First-principles data

Compound  Space group  Functional  E_above_hull [meV/atom]  Crystal binding energy relative to isolated atoms [eV per atom]  Density of states at the Fermi level [per eV per atom]  Unrenormalized Sommerfeld coefficient γ_0 [mJ/(mol K²)]  Theoretical density [g/cc]
rhombohedral Ba4In3  R-3, rhombohedral  DFT (r2SCAN)  66  2.65  0.90  14.77  5.24
LaMg5Zn2  Immm  DFT (r2SCAN)  7  2.10  0.41  7.68  3.56